{"formula": "CaCu4In", "sg": "F-43m", "case": "-0.75% uniaxial strain along [001]", "xc": "PET-OMat-S (machine-learned potential)", "lowest zone-center optical phonon frequency (negative if imaginary) [1/cm]": 99.34}
{"formula": "monoclinic B5P2AsBi2", "sg": "C2", "case": "10 GPa", "xc": "DFT (PBEsol)", "lowest zone-center optical phonon frequency (negative if imaginary) [1/cm]": 121.7, "relative permittivity εr (electronic contribution, averaged over directions)": 12.43, "long-wavelength index of refraction (isotropic average)": 3.525}
{"formula": "rhombohedral MgY2Te4", "sg": "R-3m", "xc": "HSE06+D3", "lowest zone-center optical phonon frequency (negative if imaginary) [1/cm]": 30.84}
{"formula": "monoclinic ordered Sn0.5Ge0.5Se2", "sg": "C2/m", "xc": "PET-OMAD-S+D3(BJ) (machine-learned potential)", "remark": "doubtful: it relaxed to a cell whose proportions differ from the given one's by over 8%", "lowest zone-center optical phonon frequency (negative if imaginary) [1/cm]": 61.45}
{"formula": "HfCoGe2", "sg": "P4/nmm", "xc": "HSE06 hybrid DFT", "lowest zone-center optical phonon frequency (negative if imaginary) [1/cm]": 97.81}
{"formula": "Rb2NaP", "sg": "P63/mmc", "case": "+1.5% biaxial strain in the (0001) plane", "xc": "PET-OMAD-S (machine-learned potential)", "lowest zone-center optical phonon frequency (negative if imaginary) [1/cm]": 54.27}
{"formula": "Sn3PbSi", "sg": "R3m", "xc": "SevenNet-l3i5 (machine-learned potential)", "lowest zone-center optical phonon frequency (negative if imaginary) [1/cm]": 15.51}
{"formula": "hexagonal SrPtZn", "sg": "P63/mmc", "case": "in the BaPtZn lattice", "xc": "HSE06 hybrid DFT", "lowest zone-center optical phonon frequency (negative if imaginary) [1/cm]": 42.49}
{"formula": "tetragonal V3W2", "sg": "I4/mmm", "xc": "DFT (PBEsol)", "lowest zone-center optical phonon frequency (negative if imaginary) [1/cm]": 88.56}
{"formula": "trigonal Hf2TaNbN4", "sg": "P3m1", "xc": "MACE-MPA-0 (machine-learned potential)", "lowest zone-center optical phonon frequency (negative if imaginary) [1/cm]": 90.00}
{"formula": "monoclinic Rb2H2S", "sg": "C2/c", "xc": "DFT-LDA", "lowest zone-center optical phonon frequency (negative if imaginary) [1/cm]": -89.17}
{"formula": "hexagonal ordered Mg0.5Zn0.5I", "sg": "P63/mmc", "xc": "vdW-DF3-opt2", "lowest zone-center optical phonon frequency (negative if imaginary) [1/cm]": -28.99}
{"formula": "tetragonal V2Mn", "sg": "I4/mmm", "case": "-1% isotropic strain within the (110) plane", "xc": "r2SCAN meta-GGA", "lowest zone-center optical phonon frequency (negative if imaginary) [1/cm]": 231.6}
{"formula": "orthorhombic Ni2AuSn", "sg": "Cmcm", "xc": "DFT (PBEsol)", "lowest zone-center optical phonon frequency (negative if imaginary) [1/cm]": 54.01, "EPC constant λ": 0.304, "electronic mean free path at room temperature [nm]": 7.751}
{"formula": "monoclinic C4H7I2NS2", "sg": "Cc", "xc": "DFT (PBEsol)", "lowest zone-center optical phonon frequency (negative if imaginary) [1/cm]": 20.42, "relative permittivity εr (electronic contribution, averaged over directions)": 3.874, "long-wavelength index of refraction (isotropic average)": 1.968}
{"formula": "Cs2RbGaF6", "sg": "R-3", "xc": "DFT (PBEsol)", "lowest zone-center optical phonon frequency (negative if imaginary) [1/cm]": 23.66, "relative permittivity εr (electronic contribution, averaged over directions)": 2.338, "long-wavelength index of refraction (isotropic average)": 1.529, "birefringence (ne − no)": 0.000}
{"formula": "monoclinic GdTaO4", "sg": "P2/c", "xc": "CHGNet 0.3.0 (machine-learned potential)", "lowest zone-center optical phonon frequency (negative if imaginary) [1/cm]": 86.93}
{"formula": "tetragonal ordered Hf0.5Ti1.5P", "sg": "I4mm", "xc": "HSE06 hybrid DFT", "lowest zone-center optical phonon frequency (negative if imaginary) [1/cm]": 129.6}
{"formula": "WMoPt2", "sg": "P4/mmm", "xc": "DFT-LDA", "lowest zone-center optical phonon frequency (negative if imaginary) [1/cm]": 95.86}
{"formula": "trigonal HfSn2C3", "sg": "P3m1", "xc": "MACE-MPA-0 (machine-learned potential)", "lowest zone-center optical phonon frequency (negative if imaginary) [1/cm]": 55.57}
{"formula": "monoclinic HfZrSnS6", "sg": "Cm", "case": "-1% isotropic strain within the (001) plane", "xc": "PET-MAD-S 1.6+D3(BJ) (machine-learned potential)", "lowest zone-center optical phonon frequency (negative if imaginary) [1/cm]": 44.78}
{"formula": "tetragonal FePdCu2", "sg": "I-4m2", "xc": "DFT-LDA", "lowest zone-center optical phonon frequency (negative if imaginary) [1/cm]": 163.3}
{"formula": "tetragonal SrAgO2", "sg": "P4/mmm", "case": "+1.6% strain along [001], no Poisson relaxation", "xc": "BEEF-vdW", "lowest zone-center optical phonon frequency (negative if imaginary) [1/cm]": 55.17}
{"formula": "tetragonal ScFeGa5", "sg": "P4/mmm", "xc": "r2SCAN meta-GGA", "lowest zone-center optical phonon frequency (negative if imaginary) [1/cm]": 96.22}
{"formula": "tetragonal CsK2OCl", "sg": "P4/mbm", "xc": "SevenNet-l3i5 (machine-learned potential)", "lowest zone-center optical phonon frequency (negative if imaginary) [1/cm]": 24.06}
{"formula": "trigonal ordered LiSe0.75S0.25", "sg": "P3m1", "case": "sheared by +5.4% between the [0001] and [11-20] axes", "xc": "r2SCAN meta-GGA", "lowest zone-center optical phonon frequency (negative if imaginary) [1/cm]": 13.49}
{"formula": "tetragonal Hf2GeN4", "sg": "I-42d", "xc": "r2SCAN meta-GGA", "lowest zone-center optical phonon frequency (negative if imaginary) [1/cm]": 80.60, "relative permittivity εr (electronic contribution, averaged over directions)": 6.867, "long-wavelength index of refraction (isotropic average)": 2.620, "birefringence (ne − no)": 0.097}
{"formula": "HfMo", "sg": "Fd-3m", "xc": "HSE06 hybrid DFT", "lowest zone-center optical phonon frequency (negative if imaginary) [1/cm]": 116.6}
{"formula": "α-FeSi2", "case": "uniaxial strain ∥ [001]: +2%", "xc": "vdW-DF3-opt1", "lowest zone-center optical phonon frequency (negative if imaginary) [1/cm]": 221.5}
{"formula": "orthorhombic La3CuGe3", "sg": "Imm2", "case": "-1% isotropic strain within the (001) plane", "xc": "r2SCAN meta-GGA", "lowest zone-center optical phonon frequency (negative if imaginary) [1/cm]": 55.00}
{"formula": "tetragonal La4Pt3O8", "sg": "I4/mmm", "case": "in the La4Ni3O8 lattice", "xc": "MACE-MPA-0 (machine-learned potential)", "lowest zone-center optical phonon frequency (negative if imaginary) [1/cm]": -145.1}
{"formula": "trigonal Si5C", "sg": "P3m1", "case": "2 GPa", "xc": "r2SCAN meta-GGA", "lowest zone-center optical phonon frequency (negative if imaginary) [1/cm]": 106.7}